## SrLiAs (space group P63/mmc)
r2SCAN results
volume of the unit cell: 142.3 Å³
number of formula units Z: 2